Q: What does PET-OMat-S (machine-learned potential) give for K2Li2SSe (P4mm)?
A: The unit cell volume is 140.8 Å³ and the number of formula units Z is 1.

Task: estimate the PBEsol result for Y6BiO12 (R-3).
Answer: unit cell volume (hexagonal axes, Z = 3) 782.2 Å³ and volume per atom 13.72 Å³

Q: What does PBE+U give for Mg<sub>3</sub>VRhO<sub>6</sub> (R-3c, rhombohedral)?
A: The unit cell volume (hexagonal axes) is 766.9 Å³, the number of atoms in the cell is 66 and the volume per atom is 11.62 Å³.

Q: What does rev-vdW-DF2 give for HfTiSn2S8 (P3m1)?
A: The unit cell volume (12 atoms) is 261.5 Å³.

Task: estimate the GFN1-xTB (tight binding) result for Ru<sub>2</sub>O<sub>3</sub> (Immm, orthorhombic).
Answer: unit cell volume (10 atoms) 119.6 Å³ and volume per atom 11.96 Å³

Task: estimate the SevenNet-l3i5 (machine-learned potential) result for ZrTaSi<sub>4</sub> (Amm2, orthorhombic).
Answer: unit cell volume 189.8 Å³ and number of atoms in the cell 12

Q: What does HSE06 give for RbKZnSi (Amm2, orthorhombic)?
A: The unit cell volume (Z = 4) is 530.4 Å³.

Q: What does PBEsol give for SrTiNi<sub>2</sub>As<sub>2</sub> (R3m, rhombohedral)?
A: The unit cell volume (hexagonal axes) is 324.7 Å³ and the number of atoms in the cell is 18.

Q: What does HSE06 give for BaPt3Si (P4/nmm)?
A: The unit cell volume is 196.7 Å³ and the number of atoms in the cell is 10.

Task: estimate the r2SCAN result for MnNi4Pt (F-43m).
Answer: unit cell volume (Z = 4) 287.3 Å³

Task: estimate the SG4 result for Ti6CuTeSe (P-6).
Answer: unit cell volume 146.1 Å³, number of formula units Z 1 and volume per atom 16.23 Å³

Q: What does LDA give for BaTe<sub>3</sub> (P-42<sub>1</sub>m, tetragonal)?
A: The unit cell volume (8 atoms) is 257.1 Å³ and the volume per atom is 32.14 Å³.

Q: What does PBE+D3(BJ) give for TaWSSe<sub>3</sub> (P3m1, trigonal)?
A: The unit cell volume is 119.7 Å³ and the number of formula units Z is 1.

Task: estimate the HSE06 result for Cs<sub>2</sub>SrSe<sub>2</sub>O<sub>8</sub> (R-3m, rhombohedral).
Answer: unit cell volume (hexagonal axes) 714.0 Å³ and number of atoms in the cell 39

Task: estimate the r2SCAN result for ThRh<sub>2</sub>Si<sub>2</sub> (I4/mmm, tetragonal).
Answer: unit cell volume 170.5 Å³ and number of formula units Z 2

Task: estimate the r2SCAN result for Mg2Cu3PtZn6 (Imm2).
Answer: unit cell volume (Z = 2) 361.6 Å³ and volume per atom 15.07 Å³

Task: estimate the Stillinger-Weber (force field) result for Cd3 S1 Se1 Te1 (Imm2).
Answer: unit cell volume (Z = 2) 343.7 Å³

Task: estimate the MACE-MPA-0 (machine-learned potential) result for Zr<sub>2</sub>VW (R-3m, rhombohedral).
Answer: unit cell volume (hexagonal axes, 12 atoms) 224.3 Å³

Q: What does r2SCAN give for Hf<sub>8</sub>Si<sub>5</sub>P<sub>4</sub>S (Cmcm, orthorhombic)?
A: The unit cell volume (Z = 4) is 1241 Å³.

Task: estimate the r2SCAN result for KZr<sub>2</sub>S<sub>3</sub> (P-3m1, trigonal).
Answer: unit cell volume (6 atoms) 126.5 Å³

Q: What does r2SCAN give for Mg2Pb (P-3m1)?
A: The unit cell volume is 75.49 Å³, the number of atoms in the cell is 3 and the volume per atom is 25.16 Å³.

Q: What does HISS give for Y2Mn2CoNiGe4 (C222) (remark: doubtful)?
A: The unit cell volume (20 atoms) is 351.2 Å³.

Q: What does rev-vdW-DF2 give for Al2 Ga2 S2 Se1 Te1 (Pm)?
A: The unit cell volume is 199.0 Å³ and the number of atoms in the cell is 8.

Q: What does PBEsol give for LiMg<sub>3</sub>Zn<sub>6</sub>Al<sub>2</sub> (R3m, rhombohedral)?
A: The unit cell volume (hexagonal axes) is 586.7 Å³, the number of formula units Z is 3 and the volume per atom is 16.30 Å³.